DFT results

At the r2SCAN meta-GGA level, B2KO6Sb [R-3c] shows a total magnetic moment per formula unit of 0.00 μB.
At the r²SCAN+rVV10 level, CN2Zn [I-4m2] shows a total magnetic moment per formula unit of 0.00 μB.
According to DFT (PBE), Hf2Pd [I4/mcm] has a total magnetic moment per formula unit of 0.00 μB.
At the r2SCAN meta-GGA level, Li7Mn3N6 [P-31m] (remark: the magnetic order is undecided) shows a total magnetic moment per formula unit of 0.00 μB.
At the r2SCAN meta-GGA level, Y2Ti2Si3 [P21/m] shows a total magnetic moment per formula unit of 0.00 μB.
According to r2SCAN meta-GGA, Al3O6Y [C2/c] has a total magnetic moment per formula unit of 0.00 μB.
According to rev-vdW-DF2, NH4In2I3 [P3m1] has a total magnetic moment per formula unit of 0.00 μB.
According to MGGAC, CrRbSe4Sn [P1] (remark: another spin order may be lower) has a total magnetic moment per formula unit of 3.00 μB.